PtSSe/PtSTe van der Waals heterostructure by r2SCAN+rVV10 with HSE06 band edges → E<sub>c</sub>(PtSSe) - E<sub>c</sub>(PtSTe) -0.0334 eV
PbI<sub>2</sub>/In2Se3-up van der Waals heterostructure by r2SCAN+rVV10 with HSE06 band edges → E<sub>c</sub>(PbI<sub>2</sub>) - E<sub>c</sub>(In<sub>2</sub>Se<sub>3</sub>-up) 1.10 eV
MoSe2 on WSTe by r2SCAN+rVV10 with HSE06 band edges → E<sub>c</sub>(MoSe<sub>2</sub>) - E<sub>c</sub>(WSTe) -0.776 eV
CdCl2 on HfS2 by r2SCAN+rVV10 with HSE06 band edges → E<sub>c</sub>(CdCl<sub>2</sub>) - E<sub>c</sub>(HfS<sub>2</sub>) 1.35 eV
Mo0.25W0.75Se2 on SnSe by r2SCAN+rVV10 with HSE06 band edges → E<sub>c</sub>(Mo<sub>0.25</sub>W<sub>0.75</sub>Se<sub>2</sub>) - E<sub>c</sub>(SnSe) -0.415 eV
YOI/ZrS<sub>2</sub> van der Waals heterostructure by r2SCAN+rVV10 with HSE06 band edges → E<sub>c</sub>(YOI) - E<sub>c</sub>(ZrS<sub>2</sub>) 2.60 eV
BiOCl/HfS<sub>3</sub> van der Waals heterostructure by r2SCAN+rVV10 with HSE06 band edges → E<sub>c</sub>(BiOCl) - E<sub>c</sub>(HfS<sub>3</sub>) -0.0559 eV
Mo<sub>x</sub>W<sub>1−x</sub>Te<sub>2</sub> (x = 0.25)/WTe<sub>2</sub> van der Waals heterostructure by r2SCAN+rVV10 with HSE06 band edges → E<sub>c</sub>(Mo<sub>0.25</sub>W<sub>0.75</sub>Te<sub>2</sub>) - E<sub>c</sub>(WTe<sub>2</sub>) -0.00627 eV
HfS<sub>3</sub>/SnS van der Waals heterostructure by r2SCAN+rVV10 with HSE06 band edges → E<sub>c</sub>(HfS<sub>3</sub>) - E<sub>c</sub>(SnS) -1.560 eV
HfSe<sub>3</sub>/ZrNCl van der Waals heterostructure by r2SCAN+rVV10 with HSE06 band edges → E<sub>c</sub>(HfSe<sub>3</sub>) - E<sub>c</sub>(ZrNCl) -0.0899 eV
YOI on GeSe by r2SCAN+rVV10 with HSE06 band edges → E<sub>c</sub>(YOI) - E<sub>c</sub>(GeSe) 0.714 eV
WSSe/ZrSe<sub>2</sub> van der Waals heterostructure by r2SCAN+rVV10 with HSE06 band edges → E<sub>c</sub>(WSSe) - E<sub>c</sub>(ZrSe<sub>2</sub>) 1.54 eV
LaOBr/arsenene van der Waals heterostructure by r2SCAN+rVV10 with HSE06 band edges → E<sub>c</sub>(LaOBr) - E<sub>c</sub>(arsenene) 1.17 eV
ZnPS3 on In2Se3-up by r2SCAN+rVV10 with HSE06 band edges → E<sub>c</sub>(ZnPS<sub>3</sub>) - E<sub>c</sub>(In<sub>2</sub>Se<sub>3</sub>-up) 2.03 eV
MgBr<sub>2</sub>/HfSe<sub>2</sub> van der Waals heterostructure by r2SCAN+rVV10 with HSE06 band edges → E<sub>c</sub>(MgBr<sub>2</sub>) - E<sub>c</sub>(HfSe<sub>2</sub>) 2.62 eV